Computed values

At the DFT-r2SCAN level, hexagonal Y₃Zr₃NiTe₂ (space group P6̄2m, #189) shows an energy above hull of 57 meV/atom, a cohesive energy of 5.05 eV/atom, a states at Fermi level of 0.66 per eV per atom, an unenhanced Sommerfeld coefficient of 14.13 mJ/(mol K²), a density of 6.52 g/cm³ and a formation energy with spin-orbit coupling of -0.754 eV/atom.
According to DFT-r2SCAN, tetragonal In₅P₂As₃ (space group I4̄m2, #119) has a lowest optical phonon at the zone centre (negative if imaginary) of 45.98 cm⁻¹, a mean linear thermal expansion coefficient at 300 K of 4.604 10⁻⁶/K, a mean Grüneisen parameter at 300 K of 0.587, a heat capacity at constant pressure at 300 K of 233.6 J/(mol K) and an entropy at 298.15 K of 363.8 J/(mol K).
At the DFT-r2SCAN level, tetragonal CoNi₆Pd (space group P4/mmm, #123) shows an energy above hull of 29 meV/atom, a cohesive energy of 4.57 eV/atom, a states at Fermi level of 0.95 per eV per atom, an unenhanced Sommerfeld coefficient of 17.84 mJ/(mol K²) and a density of 9.62 g/cm³.
At the DFT-r2SCAN level, NiIr5 (space group Amm2) shows an energy above hull of 83 meV/atom, a cohesive energy of 6.64 eV/atom, a states at Fermi level of 1.02 per eV per atom, an unenhanced Sommerfeld coefficient of 14.46 mJ/(mol K²), a density of 20.53 g/cm³ and a formation energy with spin-orbit coupling of 0.070 eV/atom.
At the PBEsol+DMFT level, orthorhombic Nb₂B₃ (space group Cmcm, #63) shows an electronic heat capacity coefficient γ of 3.505 mJ/(mol K²).
At the DFT-r2SCAN level, monoclinic La₆Co₃In (space group P2₁/m, #11) shows an energy above hull of 151 meV/atom, a cohesive energy of 4.07 eV/atom, a states at Fermi level of 0.73 per eV per atom, an unenhanced Sommerfeld coefficient of 17.3 mJ/(mol K²) and a density of 6.54 g/cm³.
According to PET-OMAD, anharmonic (SCPH), at 300 K, on a structure that the potential relaxed and DFT didn't, rhombohedral Zr₅Al₂C₃ (space group R3̄m, #166) (temperature: 300) has a volume at 300 K by SCPH in a learned potential of 16.28 Å³ per atom and a vibrational entropy at 300 K by SCPH in a learned potential of 226 J/(mol K).
At the PBEsol+DMFT level, tetragonal Sc₃Pd₂Ga (space group P4/mmm, #123) shows an electronic heat capacity coefficient γ of 9.264 mJ/(mol K²).
According to DFT-r2SCAN, triclinic NaEuP₂S₆ (space group P1̄, #2) has an energy above hull of 17 meV/atom, a cohesive energy of 3.75 eV/atom, a states at Fermi level of 0.55 per eV per atom, an unenhanced Sommerfeld coefficient of 13.0 mJ/(mol K²) and a density of 3.01 g/cm³.
At the DFT-r2SCAN level, rhombohedral Na₂TlIn₆ (space group R3̄m, #166) shows an energy above hull of 36 meV/atom, a cohesive energy of 2.21 eV/atom, a states at Fermi level of 0.38 per eV per atom, an unenhanced Sommerfeld coefficient of 8.01 mJ/(mol K²), a density of 6.48 g/cm³ and a formation energy with spin-orbit coupling of -0.137 eV/atom.
At the PBEsol+DMFT level, the (001) facet of tetragonal V₂MoO₆ (space group P4₂/mnm, #136) (d_slab = 8.2 Å) shows an electronic heat capacity coefficient γ of 15.444 mJ/(mol K²).
According to first-order quasi-harmonic phonons in HSE06 (with r2SCAN's k-mesh correction), trigonal In₂TeO₆ (space group P321, #150) has a Reuss bulk modulus at 300 K by HSE06 of 160.1 GPa, a mean linear thermal expansion from 300 to 1000 K by HSE06 of 6.2 10⁻⁶/K, a mean linear thermal expansion at 300 K by HSE06 of 4.9 10⁻⁶/K, a mean Grüneisen parameter at 300 K by HSE06 of 0.97, a heat capacity at constant pressure at 300 K by HSE06 of 167.4 J/(mol K) and a thermal pressure coefficient at 300 K by HSE06 of 2.40 MPa/K.